Calculated properties

Crystal; Space group; Functional; Result
Ba2PdPt3Ge4; P-4m2; r²SCAN; "elastic stiffness C11 158 GPa; elastic stiffness C12 55.8 GPa; elastic stiffness C13 74.0 GPa; elastic stiffness C33 113 GPa; elastic stiffness C44 41.3 GPa; elastic stiffness C66 17.2 GPa"
TiRuIrPt; Pmmm; r²SCAN; "elastic stiffness C44 199 GPa; elastic stiffness C55 213 GPa; elastic stiffness C66 226 GPa"
NaB15; I212121; r²SCAN; "elastic stiffness C11 465 GPa; elastic stiffness C12 77.1 GPa; elastic stiffness C13 52.4 GPa; elastic stiffness C22 533 GPa; elastic stiffness C23 53.4 GPa; elastic stiffness C33 459 GPa"
GaAg2Mg; Fm-3m, no. 225; r²SCAN; "elastic stiffness C11 93.3 GPa; elastic stiffness C12 79.6 GPa; elastic stiffness C44 54.2 GPa"
La4As2N2Se; C2/m, no. 12; r2SCAN+rVV10; "elastic stiffness C44 40.6 GPa; elastic stiffness C55 24.1 GPa; elastic stiffness C66 37.3 GPa; elastic stiffness C15 -1.2 GPa; elastic stiffness C25 -10.4 GPa; elastic stiffness C35 0.2 GPa"
Pt4MoV; Pmmm, no. 47; r²SCAN; "elastic stiffness C44 171 GPa; elastic stiffness C55 88.9 GPa; elastic stiffness C66 172 GPa"
Al2Ca3Ge4; C2/m, no. 12; r²SCAN; elastic stiffness C46 1.3 GPa
YSiS3; P2_1/c, no. 14; r²SCAN; "elastic stiffness C44 32.9 GPa; elastic stiffness C55 26.3 GPa; elastic stiffness C66 36.5 GPa; elastic stiffness C15 -1.2 GPa; elastic stiffness C25 -4.9 GPa; elastic stiffness C35 4.5 GPa"